DFT-r2SCAN run on ZrZn2 (No. 191) finished: average interband ε₂ between 800 and 2500 nm = 19